Calculated properties

With PBEsol, harmonic, we obtain for tetragonal Al2Au2Pa in I4/mmm (element: Au) a lowest non-acoustic phonon frequency at Γ using the PBEsol functional (negative values denote imaginary modes) of 51 1/cm, a highest Γ-point phonon frequency without LO-TO splitting (PBEsol) of 321 1/cm, a min ωph(q) over cell-doubling q (PBEsol, < 0 if imaginary) of 42 1/cm, a largest imaginary phonon frequency from PBEsol (shown as negative, 0 if none) of 0 1/cm, a maximum phonon frequency (PBEsol) of 341 1/cm and a PBEsol mean phonon frequency ⟨ω⟩ of 162 1/cm.
Calculations on cubic HgInNb6 in Pm-3 with PBEsol, harmonic yield a lowest non-acoustic phonon frequency at Γ using the PBEsol functional (negative values denote imaginary modes) of 80 1/cm, a highest Γ-point phonon frequency without LO-TO splitting (PBEsol) of 208 1/cm, a min ωph(q) over cell-doubling q (PBEsol, < 0 if imaginary) of -60 1/cm, a largest imaginary phonon frequency from PBEsol (shown as negative, 0 if none) of -60 1/cm and a maximum phonon frequency (PBEsol) of 216 1/cm.
Calculations on tetragonal MgSnTe4Tl2 in I-42m (element: Tl) with PBEsol, harmonic yield a lowest non-acoustic phonon frequency at Γ using the PBEsol functional (negative values denote imaginary modes) of 27 1/cm, a highest Γ-point phonon frequency without LO-TO splitting (PBEsol) of 248 1/cm, a min ωph(q) over cell-doubling q (PBEsol, < 0 if imaginary) of 19 1/cm, a largest imaginary phonon frequency from PBEsol (shown as negative, 0 if none) of 0 1/cm, a maximum phonon frequency (PBEsol) of 253 1/cm and a PBEsol mean phonon frequency ⟨ω⟩ of 91 1/cm.